Computed values

We ran r²SCAN on Cs₂KCu₂F₇ [I4/mmm] and found that its average volume per atom is 16.3 Å3/atom.
When YSiBO5 [P31] is calculated with r²SCAN, the static dielectric constant is 11.3.
When SrNdCuS₃ [Pnma] is calculated with r²SCAN, the closest Cu–S contact distance is 2.33 Å, the closest Nd–S contact distance is 2.80 Å and the closest Sr–S contact distance is 3.03 Å.
When ZnGa₂TeS₃ [P1] is calculated with r²SCAN, the electronic contribution to the dielectric constant is 6.35, the ε_ionic is 3.22, the refractive index (RI) is 2.52, the Δn is 0.055, the normal-incidence reflectivity from ε_∞ is 0.186 and the electronic polarisability is 25.1 Å³ per formula unit.
When CdZn2O3 [Cc] is calculated with r²SCAN, the hole polaron coupling constant α is 1.5 and the electron Fröhlich coupling constant is 0.45.
We ran PBEsol+DMFT on NbCr₃C₄ [Pm3̄m] ((001) biaxial strain, ε = -1%) and found that its largest lasting magnetic moment of any d shell in the paramagnetic regime is 0.767 μB, its highest instantaneous on-site magnetic moment of the d electrons is 2.042 μB and its quasiparticle mass enhancement 1/Z is 1.787.
When Rh₃IrB₃ [R3̄] is calculated with r²SCAN, the smallest boron–boron separation d_min is 1.94 Å, the closest Rh–B contact distance is 2.08 Å and the closest Ir–B contact distance is 2.16 Å.
When electrons in Bi2Ge3Se6 [R3m] is calculated with r2SCAN + SOC (remark: The undoped crystal's own electrons and holes change the coefficient by 10 μV/K or more up to 10²¹ per cm³ at 300 K, up to 10²¹ at 600 K and up to 10²¹ at 900 K, and the second set's often at heavier doping and lower temperature too. Those values hang on the overlap, and on giving electrons and holes the same relaxation time. r2SCAN can close a real gap. HSE06 gives these bands no gap), the thermoelectric power at 300 K and a carrier density of 1e+18 cm⁻³ is -2 uV/K, the thermoelectric power at 300 K and a carrier density of 1e+19 cm⁻³ is -2 uV/K and the thermoelectric power at 300 K and a carrier density of 1e+20 cm⁻³ is -1 uV/K.
When Ba2MgPt2In3 [Cm] is calculated with r²SCAN, the reflectivity for light of wavelength 450 nm is 49 %, the reflectivity for light of wavelength 550 nm is 47 %, the reflectivity for light of wavelength 633 nm is 50 % and the reflectivity for light of wavelength 650 nm is 51 %.
We ran r2SCAN+D3(BJ) on BiNO₂F₆ [Cmmm] (at 1.5 GPa) and found that its min. optical phonon freq. at Γ (imag. as negative) is -45.70 1/cm.
When single-layer PtS₂ contacted by ZrTe₂ is calculated with r2SCAN+rVV10, the unrelaxed interfacial cleavage energy is 0.247 J m⁻², the interface distance d is 3.47 Å, the contact work function is 5.037 eV and the vacuum level (VL) shift due to the added sheet is 0.065 eV.
We ran vdW-DF3-opt1 on Ag₄SiGeSe₂S₄ [Cm] (remark: doubtful: it includes the strain energy of another functional's geometry) and found that its heat of formation is -0.29 eV per atom.
We ran r2SCAN shifted to the HSE06 gap on BaPdUO₆ [P3̄1c] and found that its photon energy hν at the 1 per micron onset of direct absorption is 2.99 eV, its calculated absorption threshold measured from the band-gap energy is 0.02 eV, its photon energy hν at the 10 per micron onset of direct absorption is 3.94 eV, its α_direct at λ = 589 nm is 0.00 per μm and its theoretical maximum power conversion efficiency of a 0.5 μm thick solar cell from direct absorption is 4.6 %.
When ZrNiSi [P6₃mc] is calculated with PBEsol+DMFT, the largest lasting magnetic moment of any d shell in the paramagnetic regime is 0.014 μB, the highest instantaneous on-site magnetic moment of the d electrons is 1.020 μB and the quasiparticle mass enhancement 1/Z is 1.117.
We ran HSE06 + SOC on TaPtAl [F4̄3m] and found that its undoped electrical conductivity over relaxation time at 600 K is 0.00030 ×10¹⁸ per Ω m s and its undoped electrical conductivity over relaxation time at 900 K is 0.018 ×10¹⁸ per Ω m s.
When zirconium(IV) nitride [Pnma] is calculated with r²SCAN, the closest Zr–N contact distance is 2.08 Å.